{"formula": "orthorhombic Ca6P3F", "sg": "Cmc21, no. 36", "xc": "r2SCAN+rVV10", "net magnetization [μB per atom]": 0.19}
{"formula": "tetragonal Ir2BaGeB", "sg": "I4mm, no. 107", "xc": "r²SCAN", "remark": "metallic, and in good metals electrons carry most of the heat", "Pugh ratio (K/G)": 1.61, "v_l [km s⁻¹]": 4.06, "speed of sound (transverse waves) [km s⁻¹]": 2.37, "v_m [km s⁻¹]": 2.62, "Debye characteristic temperature [K]": 290, "κ_ph,min [W/mK]": 0.67}
{"formula": "tetragonal BaSeO4", "sg": "I41/a, no. 88", "xc": "r²SCAN", "principal component of the electric field gradient at the oxygen site [×10²¹ V/m²]": 17.3, "asymmetry parameter of the electric field gradient at O": 0.06, "magnitude of e²qQ/h at the O site [MHz]": 10.7, "highest pure quadrupole resonance frequency of oxygen [MHz]": 3.20}
{"formula": "hexagonal CdAuLa", "sg": "P-62m, no. 189", "xc": "r²SCAN", "calculated density [g/cc]": 9.84, "signed distance to the hull of all other phases (positive above) [meV per atom]": -29, "crystal binding energy relative to isolated atoms [eV per atom]": 3.54, "total DOS at the Fermi energy [per eV per atom]": 0.81}